Computed values

DFT (r2SCAN) gives BAl₄AsSb₄ (space group R3m) a cell volume V (hexagonal axes, 30 atoms) of 793.8 Å³. DFT (LDA) gives ThYN₂ (space group P4/mmm) a unit cell volume of 62.02 Å³, a number of atoms in the cell of 4 and a volume per atom of 15.50 Å³. r2SCAN+rVV10 predicts that SnPbRbBr₅ (space group C2/c) has a unit cell volume of 1220 Å³, a number of formula units Z of 4 and a volume per atom of 38.13 Å³. r2SCAN+rVV10 predicts that Al₆NaGe (space group Cmcm) has a conventional cell volume of 565.1 Å³ and a number of formula units Z of 4. DFT-PBEsol gives InGa4As3Sb2 (space group R3m) a conventional cell volume (hexagonal axes) of 783.5 Å³, a number of atoms in the cell of 30 and a volume per atom of 26.12 Å³. MACE-MPA-0 (machine-learned potential) gives LiSr4Mg (space group I422) a conventional cell volume of 518.6 Å³ and a number of formula units Z of 2. r2SCAN+rVV10 predicts that ordered Cs₀.₂₅Li₀.₇₅Cl (space group I4̄m2) has a volume of the conventional unit cell (16 atoms) of 376.0 Å³. r2SCAN+rVV10 predicts that ZnRh2SiS6 (space group P21/c) has a volume of the unit cell of 718.0 Å³ and a number of formula units Z of 4.